{"formula": "monoclinic Tb4Co2C3", "sg": "P2/m", "xc": "r²SCAN", "44 component of the elastic stiffness tensor in Voigt notation [GPa]": 31.1, "55 component of the elastic stiffness tensor in Voigt notation [GPa]": 47.8, "66 component of the elastic stiffness tensor in Voigt notation [GPa]": 34.8, "15 component of the elastic stiffness tensor in Voigt notation [GPa]": 0.8, "25 component of the elastic stiffness tensor in Voigt notation [GPa]": 2.0, "35 component of the elastic stiffness tensor in Voigt notation [GPa]": 11.3}
{"formula": "triclinic Th(HSO4)2(SO4)", "sg": "P-1", "xc": "r²SCAN", "44 component of the elastic stiffness tensor in Voigt notation [GPa]": 19.1, "55 component of the elastic stiffness tensor in Voigt notation [GPa]": 38.1, "66 component of the elastic stiffness tensor in Voigt notation [GPa]": 31.1, "14 component of the elastic stiffness tensor in Voigt notation [GPa]": 3.3, "15 component of the elastic stiffness tensor in Voigt notation [GPa]": 3.1, "16 component of the elastic stiffness tensor in Voigt notation [GPa]": -5.0}
{"formula": "monoclinic Sr2CaWO6", "xc": "r²SCAN", "44 component of the elastic stiffness tensor in Voigt notation [GPa]": 70.2, "55 component of the elastic stiffness tensor in Voigt notation [GPa]": 62.5, "66 component of the elastic stiffness tensor in Voigt notation [GPa]": 72.3, "15 component of the elastic stiffness tensor in Voigt notation [GPa]": 2.1, "25 component of the elastic stiffness tensor in Voigt notation [GPa]": -8.7, "35 component of the elastic stiffness tensor in Voigt notation [GPa]": 11.3}
{"formula": "rhombohedral K6PaO6", "sg": "R-3", "xc": "r²SCAN", "11 component of the elastic stiffness tensor in Voigt notation [GPa]": 64.2, "12 component of the elastic stiffness tensor in Voigt notation [GPa]": 23.0, "13 component of the elastic stiffness tensor in Voigt notation [GPa]": 20.7, "33 component of the elastic stiffness tensor in Voigt notation [GPa]": 21.5, "44 component of the elastic stiffness tensor in Voigt notation [GPa]": 26.3, "14 component of the elastic stiffness tensor in Voigt notation [GPa]": 5.1}
{"formula": "monoclinic Cu2Al2Se3S", "sg": "C2", "xc": "r²SCAN", "44 component of the elastic stiffness tensor in Voigt notation [GPa]": 43.9, "55 component of the elastic stiffness tensor in Voigt notation [GPa]": 29.2, "66 component of the elastic stiffness tensor in Voigt notation [GPa]": 46.3, "15 component of the elastic stiffness tensor in Voigt notation [GPa]": -11.1, "25 component of the elastic stiffness tensor in Voigt notation [GPa]": 1.5, "35 component of the elastic stiffness tensor in Voigt notation [GPa]": 12.3}
{"formula": "cubic Mo4Fe2C", "sg": "Fd-3m", "xc": "r²SCAN", "11 component of the elastic stiffness tensor in Voigt notation [GPa]": 440, "12 component of the elastic stiffness tensor in Voigt notation [GPa]": 169, "44 component of the elastic stiffness tensor in Voigt notation [GPa]": 113}
{"formula": "monoclinic SnC2O4", "sg": "C2/c", "xc": "r2SCAN+rVV10", "11 component of the elastic stiffness tensor in Voigt notation [GPa]": 55.5, "12 component of the elastic stiffness tensor in Voigt notation [GPa]": 15.8, "13 component of the elastic stiffness tensor in Voigt notation [GPa]": 9.6, "22 component of the elastic stiffness tensor in Voigt notation [GPa]": 25.8, "23 component of the elastic stiffness tensor in Voigt notation [GPa]": 14.5, "33 component of the elastic stiffness tensor in Voigt notation [GPa]": 39.5}
{"formula": "triclinic C32H28N4NiO8", "sg": "P-1", "xc": "r2SCAN+rVV10", "45 component of the elastic stiffness tensor in Voigt notation [GPa]": 3.3, "46 component of the elastic stiffness tensor in Voigt notation [GPa]": -3.4, "56 component of the elastic stiffness tensor in Voigt notation [GPa]": -4.7}
{"formula": "hexagonal BaPtZn", "sg": "P63/mmc", "xc": "r²SCAN", "11 component of the elastic stiffness tensor in Voigt notation [GPa]": 100, "12 component of the elastic stiffness tensor in Voigt notation [GPa]": 63.9, "13 component of the elastic stiffness tensor in Voigt notation [GPa]": 37.4, "33 component of the elastic stiffness tensor in Voigt notation [GPa]": 69.2, "44 component of the elastic stiffness tensor in Voigt notation [GPa]": 24.7}
{"formula": "orthorhombic Cs2AgVS4", "sg": "Fddd", "xc": "r2SCAN+rVV10", "11 component of the elastic stiffness tensor in Voigt notation [GPa]": 62.0, "12 component of the elastic stiffness tensor in Voigt notation [GPa]": 15.5, "13 component of the elastic stiffness tensor in Voigt notation [GPa]": 7.7, "22 component of the elastic stiffness tensor in Voigt notation [GPa]": 27.8, "23 component of the elastic stiffness tensor in Voigt notation [GPa]": 13.6, "33 component of the elastic stiffness tensor in Voigt notation [GPa]": 27.4}
{"formula": "monoclinic Cr4OF11", "sg": "P2", "xc": "r2SCAN+U", "11 component of the elastic stiffness tensor in Voigt notation [GPa]": 138, "12 component of the elastic stiffness tensor in Voigt notation [GPa]": 61.0, "13 component of the elastic stiffness tensor in Voigt notation [GPa]": -3.7, "22 component of the elastic stiffness tensor in Voigt notation [GPa]": 101, "23 component of the elastic stiffness tensor in Voigt notation [GPa]": -27.1, "33 component of the elastic stiffness tensor in Voigt notation [GPa]": 202}
{"formula": "Mg3RhCu2In3", "sg": "P-62m", "xc": "r²SCAN", "11 component of the elastic stiffness tensor in Voigt notation [GPa]": 137, "12 component of the elastic stiffness tensor in Voigt notation [GPa]": 53.7, "13 component of the elastic stiffness tensor in Voigt notation [GPa]": 55.2, "33 component of the elastic stiffness tensor in Voigt notation [GPa]": 92.9, "44 component of the elastic stiffness tensor in Voigt notation [GPa]": 26.6}
{"formula": "trigonal Ho2O2S", "sg": "P-3m1", "xc": "r²SCAN", "11 component of the elastic stiffness tensor in Voigt notation [GPa]": 228, "12 component of the elastic stiffness tensor in Voigt notation [GPa]": 98.8, "13 component of the elastic stiffness tensor in Voigt notation [GPa]": 83.4, "33 component of the elastic stiffness tensor in Voigt notation [GPa]": 223, "44 component of the elastic stiffness tensor in Voigt notation [GPa]": 87.1, "14 component of the elastic stiffness tensor in Voigt notation [GPa]": 5.5}
{"formula": "triclinic Ba2Cu2CrF12", "sg": "P-1", "xc": "r2SCAN+U", "44 component of the elastic stiffness tensor in Voigt notation [GPa]": 36.1, "55 component of the elastic stiffness tensor in Voigt notation [GPa]": 37.4, "66 component of the elastic stiffness tensor in Voigt notation [GPa]": 28.8, "14 component of the elastic stiffness tensor in Voigt notation [GPa]": -5.7, "15 component of the elastic stiffness tensor in Voigt notation [GPa]": 3.7, "16 component of the elastic stiffness tensor in Voigt notation [GPa]": 7.9}
{"formula": "monoclinic SrNi2Sn2", "sg": "C2/m", "xc": "r²SCAN", "remark": "elastically unstable", "11 component of the elastic stiffness tensor in Voigt notation [GPa]": 103, "12 component of the elastic stiffness tensor in Voigt notation [GPa]": 58.0, "13 component of the elastic stiffness tensor in Voigt notation [GPa]": 47.4, "22 component of the elastic stiffness tensor in Voigt notation [GPa]": 104, "23 component of the elastic stiffness tensor in Voigt notation [GPa]": 46.3, "33 component of the elastic stiffness tensor in Voigt notation [GPa]": 92.7}
{"formula": "Sc5Co4Pt", "sg": "P4/mmm", "xc": "r²SCAN", "11 component of the elastic stiffness tensor in Voigt notation [GPa]": 195, "12 component of the elastic stiffness tensor in Voigt notation [GPa]": 65.2, "13 component of the elastic stiffness tensor in Voigt notation [GPa]": 64.0, "33 component of the elastic stiffness tensor in Voigt notation [GPa]": 201, "44 component of the elastic stiffness tensor in Voigt notation [GPa]": 62.0, "66 component of the elastic stiffness tensor in Voigt notation [GPa]": 64.8}
{"formula": "orthorhombic Mn3Ni5", "sg": "Cmmm", "xc": "r²SCAN", "44 component of the elastic stiffness tensor in Voigt notation [GPa]": 132, "55 component of the elastic stiffness tensor in Voigt notation [GPa]": 142, "66 component of the elastic stiffness tensor in Voigt notation [GPa]": 137}
{"formula": "Zr4Co3Ge", "sg": "Pm", "xc": "r²SCAN", "11 component of the elastic stiffness tensor in Voigt notation [GPa]": 211, "12 component of the elastic stiffness tensor in Voigt notation [GPa]": 81.9, "13 component of the elastic stiffness tensor in Voigt notation [GPa]": 95.7, "22 component of the elastic stiffness tensor in Voigt notation [GPa]": 163, "23 component of the elastic stiffness tensor in Voigt notation [GPa]": 120, "33 component of the elastic stiffness tensor in Voigt notation [GPa]": 153}
{"formula": "monoclinic C10H8N6O4Tl2", "sg": "P21/c", "xc": "r2SCAN+rVV10", "11 component of the elastic stiffness tensor in Voigt notation [GPa]": 23.6, "12 component of the elastic stiffness tensor in Voigt notation [GPa]": 22.5, "13 component of the elastic stiffness tensor in Voigt notation [GPa]": 23.3, "22 component of the elastic stiffness tensor in Voigt notation [GPa]": 40.6, "23 component of the elastic stiffness tensor in Voigt notation [GPa]": 20.5, "33 component of the elastic stiffness tensor in Voigt notation [GPa]": 35.3}
{"formula": "tetragonal CaFeRuSi2", "sg": "I-4m2", "xc": "r²SCAN", "11 component of the elastic stiffness tensor in Voigt notation [GPa]": 203, "12 component of the elastic stiffness tensor in Voigt notation [GPa]": 92.4, "13 component of the elastic stiffness tensor in Voigt notation [GPa]": 83.2, "33 component of the elastic stiffness tensor in Voigt notation [GPa]": 178, "44 component of the elastic stiffness tensor in Voigt notation [GPa]": 76.2, "66 component of the elastic stiffness tensor in Voigt notation [GPa]": 89.0}
{"formula": "monoclinic CsC4O2N2H3S", "sg": "C2/m", "xc": "r²SCAN", "11 component of the elastic stiffness tensor in Voigt notation [GPa]": 15.3, "12 component of the elastic stiffness tensor in Voigt notation [GPa]": 6.6, "13 component of the elastic stiffness tensor in Voigt notation [GPa]": 9.3, "22 component of the elastic stiffness tensor in Voigt notation [GPa]": 75.1, "23 component of the elastic stiffness tensor in Voigt notation [GPa]": 12.7, "33 component of the elastic stiffness tensor in Voigt notation [GPa]": 31.3}
{"formula": "triclinic KSbSeS", "sg": "P-1", "xc": "r2SCAN+rVV10", "45 component of the elastic stiffness tensor in Voigt notation [GPa]": 6.2, "46 component of the elastic stiffness tensor in Voigt notation [GPa]": -1.1, "56 component of the elastic stiffness tensor in Voigt notation [GPa]": -0.7}
{"formula": "hexagonal YCo2", "sg": "P6/mmm", "xc": "r²SCAN", "11 component of the elastic stiffness tensor in Voigt notation [GPa]": 197, "12 component of the elastic stiffness tensor in Voigt notation [GPa]": 111, "13 component of the elastic stiffness tensor in Voigt notation [GPa]": 51.1, "33 component of the elastic stiffness tensor in Voigt notation [GPa]": 161, "44 component of the elastic stiffness tensor in Voigt notation [GPa]": 47.7}
{"formula": "CaLa2GaO", "sg": "P4/mmm", "xc": "r²SCAN", "11 component of the elastic stiffness tensor in Voigt notation [GPa]": 138, "12 component of the elastic stiffness tensor in Voigt notation [GPa]": 28.4, "13 component of the elastic stiffness tensor in Voigt notation [GPa]": 40.5, "33 component of the elastic stiffness tensor in Voigt notation [GPa]": 108, "44 component of the elastic stiffness tensor in Voigt notation [GPa]": 43.7, "66 component of the elastic stiffness tensor in Voigt notation [GPa]": 27.6}